Within r2SCAN, L12 Rh$_{3}$Nb is found to have a cell volume of 57.80 Å³ and a number of atoms in the cell of 4.